According to r²SCAN+U, langbeinite-type K2Ni2(SO4)3 has a K 3p PDOS per atom integrated over occupied states of 6.0, an occupied K 3p band center relative to the valence band maximum of -11.29 eV, a Ni 3d PDOS per atom integrated over occupied states of 8.2, an occupied Ni 3d band center relative to the valence band maximum of -2.35 eV, a S 3p PDOS per atom integrated over occupied states of 1.2 and an occupied S 3p band center relative to the valence band maximum of -6.25 eV.
At the mBJ level, BaZnGe2O6 (R-3) shows a calculated bandgap of 5.26 eV.
At the r²SCAN on a learned potential's paths level, Ni migration by the vacancy mechanism in Ni3Sn4 (C2/m) (path: the easiest) shows an activation barrier for hopping of 1.21 eV.
According to r²SCAN + SOC, Sb2AsS2 (C2/m) (remark: The undoped crystal's own electrons and holes change the coefficient by 10 μV/K or more up to 10¹⁸ per cm³ at 600 K and up to 10¹⁹ at 900 K, and the second set's often at heavier doping and lower temperature too. Those values, of which some even have their sign reversed, hang on the gap, and on giving electrons and holes the same relaxation time. r2SCAN usually makes a gap too narrow. HSE06 gives these bands a gap of 0.59 eV) has an undoped Seebeck coefficient at 300 K of -189 μV K⁻¹, an undoped Seebeck coefficient at 600 K of -117 μV K⁻¹ and an undoped Seebeck coefficient at 900 K of -101 μV K⁻¹.
According to r²SCAN+rVV10, with independent particles, HoNiIn5 (P4/mmm) has a film k at 193 nm of 2.21, a film refractive index at 193 nm of 0.81 and a thickness needed to block 193 nm light to OD 3 of 52 nm.
At the HSE level, interstitial K in KNaTe (Pnma) shows a (+/0) level relative to the valence band maximum of 2.84 eV and a (+/0) level's depth below the conduction band minimum of 0.06 eV.
According to r²SCAN+U, CdNi(SO4)2 (P-3m1) has a net magnetization of 0.00 Bohr magnetons per atom.
At the r²SCAN+rVV10 level, YAs3S6 (P21/m) shows a valence-band separation Ev1 − Ev2 of 0.27 eV.
At the r²SCAN level, CsPdH2 (Cmcm) shows a size of the Pd NMR quadrupolar coupling CQ of 288 MHz, a highest nuclear quadrupole resonance frequency of palladium of 80.4 MHz, a hydrogen electric field gradient (Vzz) of -0.52 ×10²¹ V/m², an asymmetry parameter η of the H EFG tensor of 0.40, a size of the H NMR quadrupolar coupling CQ of 0.036 MHz and a highest nuclear quadrupole resonance frequency of hydrogen of 0.030 MHz.
According to r²SCAN, ScMgPd4Sn2 (R-3m) has a D(EF) with spin-orbit interaction of 0.42 per eV per atom.
According to r²SCAN, NiRuGa2 (Fm-3m) has a L* (CIELAB colour) of 76, a CIELAB a* of -1, a b* value of 8 and a C* (CIELAB color) of 8.
At the HSE level, Ba3Nb2S9 (P21/c) shows a calculated smallest direct gap of 2.27 eV and a calculated energy gap including spin-orbit interaction of 2.27 eV.
According to r²SCAN+rVV10, tetragonal NbAs(001) covered by cubic HfN(100), lattice match 2 has a shortest nearest-neighbor distance across the interface of 2.31 Å.
According to r²SCAN, Ag6Ga (R-3) has a density of electronic states at εF of 0.28 per eV per atom.
According to r²SCAN+rVV10, Ba2AuGa (R3m) has an exfoliation energy normalised by in-plane area of 26.7 meV/Å², an exfoliation energy E_exf of 124 meV per atom, a N(EF) of the monolayer of 0.16 per eV per atom, a VB–CB overlap (monolayer) of 0.24 eV and a monolayer work function of 2.43 eV.
At the r²SCAN+rVV10 level, ordered Rb0.4Li0.6Br (C2/m) shows a Rb 4p PDOS per atom integrated over occupied states of 6.0, an occupied Rb 4p band center relative to the valence band maximum of -9.01 eV, a Br 4p PDOS per atom integrated over occupied states of 5.8 and an occupied Br 4p band center relative to the valence band maximum of -1.03 eV.
According to GGA-PBEsol, Ga2Al5P4Bi3 (R3m) has a DOS near EF (about ±0.4 eV) of 0.144 states/eV per atom.
At the r²SCAN+rVV10 level, AuSnTe (P213) shows an average Bader charge of Au of -0.59 e, an average Bader charge of Sn of 0.81 e and an average Bader charge of Te of -0.22 e.
According to r²SCAN, InGaTeO6 (P-31c) (at 600 K) has a median free path ℓ of the phonons that carry heat of 30 nm, a median speed of heat-carrying phonons of 3.3 km s⁻¹ and a median lifetime of heat-carrying phonons of 8.0 ps.
At the HSE level, FeSb3(PO4)6 (R3) shows a size of the largest magnetic moment inside any iron atomic sphere of 4.13 Bohr magnetons.
According to r²SCAN+rVV10 shifted to the HSE06 gap, C7H19Cl2N3OPtS (Cc) has a RI at 589 nm (along b) of 1.68, a principal refractive index at 589 nm (16° from a) of 1.70 and a refractive index at 45° from [001] at a wavelength of 589 nm of 1.78.
According to GGA-PBEsol, a neutral Ta vacancy defect (Va(Ta)) in HfTaV2Ge2 (P4mm) (supercell size: 24 atoms, reference: pure elements) has a formation energy of 2.75 eV.
At the r²SCAN+U level, Fe2O(PO4) (C2/c) (for T = 600 K) shows a κ_lat of 2.4 W/(m·K), a κ_lat without phonon-isotope scattering of 2.4 W/(m·K), a phonon thermal conductivity for a grain size of 100 nm of 2.3 W/(m·K), a lattice heat diffusivity of 0.74 mm²/s, a volumetric heat capacity at constant volume of 3.27 MJ/(m³ K) and a Cv-weighted anharmonic phonon linewidth as % of frequency of 6.6.
At the optB88-vdW level, KAcSeTe (R3m) shows a calculated bandgap of 1.96 eV.